Computed values

According to r2SCAN + SOC, ordered Hg$_{0.5}$Zn$_{0.5}$Te (P$\bar{4}$m2) (remark: The undoped crystal's own electrons and holes change the coefficient by 10 μV/K or more up to 10¹⁸ per cm³ at 600 K and up to 10¹⁹ at 900 K, and the second set's often at heavier doping and lower temperature too. Those values, of which some even have their sign reversed, hang on the gap, and on giving electrons and holes the same relaxation time. r2SCAN usually makes a gap too narrow. HSE06 gives these bands a gap of 0.67 eV) has a σ$_a$/τ (undoped, 300 K) of 0.0023 ×10¹⁸ per Ω m s, a σ$_a$/τ (undoped, 600 K) of 0.12 ×10¹⁸ per Ω m s, a σ$_a$/τ (undoped, 900 K) of 0.55 ×10¹⁸ per Ω m s, a conductivity-to-relaxation-time ratio (undoped, c direction, 300 K) of 0.0016 ×10¹⁸ per Ω m s, a conductivity-to-relaxation-time ratio (undoped, c direction, 600 K) of 0.090 ×10¹⁸ per Ω m s and a conductivity-to-relaxation-time ratio (undoped, c direction, 900 K) of 0.43 ×10¹⁸ per Ω m s.
According to MS0, Sc$_3$As$_2$S (Immm) (-1% biaxial strain parallel to (100)) has a total energy per atom referenced to zero strain of 3.149 meV atom⁻¹ and a ⟨σ$_∥$⟩ (tension positive) of -2.053 GPa.
At the r2SCAN level, Y$_5$NiPb$_3$ (P6$_3$/mcm) (remark: has imaginary modes) shows a minimum phonon frequency (negative if imaginary) of -32 cm-1 and an upper limit of the phonon spectrum of 189 cm-1.
According to r2SCAN, half-Heusler NbIrGe has an effective LO phonon energy ħω_LO of 33 meV.
According to PBE0, the Ca–Al complex ($\mathrm{Ca_{Y}}$–$\mathrm{Al_{Y}}$) in cubic Y$_2$O$_3$ has a charge-state transition level (0/−1) referenced to the VBM of 1.65 eV.
According to r2SCAN, Y$_2$O$_2$Se (P$\bar{3}$m1) has a calculated Kane energy at the minimum direct band gap of 0.00 eV.
At the LMBJ level, MgMnSe$_2$ (P$\bar{4}$m2) (3 GPa) shows a net magnetic moment μ of 1.25 μ_B/atom.
According to r2SCAN, Ti$_3$FePd$_2$Al$_3$ (P$\bar{6}$2m) has a CIE 1976 lightness of 77, a redness (a*) of 0.00, a CIELAB b* of 3 and a CIELAB chroma C* of 3.
According to r2SCAN, PrMo6S8 (R-3) has a Pr 5d orbital occupancy per atom of 1.7, a Mo 4d orbital occupancy per atom of 5.2, a normalized first moment of the occupied Mo 4d projected density of states about E$_F$ of -2.62 eV, a S 3p orbital occupancy per atom of 4.5 and a normalized first moment of the occupied S 3p projected density of states about E$_F$ of -3.91 eV.
At the r2SCAN+U level, the (011) surface of LiMgAsO4 (Pnma) shows a surface energy per unit area of 0.99 J/m².
At the HSE06 level, rhombohedral Ba3LuCrS6 (R-3c) shows a calculated minimum vertical gap between the valence and conduction bands of 2.93 eV.
At the r2SCAN level, Zr$_8$N$_9$ (Cmcm) shows a K$_0$ of 245 GPa.